First-principles data

Calculations on InSe (R3m) (gap: HSE06, wavelength: 2000, height: 310) with r2SCAN with the gap of HSE06, with independent particles yield a highest principal refractive index at 2000 nm of 2.98.